r2SCAN, intrinsic part, bands filled at 300 K run on NaAg2Tl [No. 51] finished: spin Hall conductivity in r2SCAN = 262 ħ/e S/cm, spin Hall conductivity in r2SCAN with the spin along its own flow = 288 ħ/e S/cm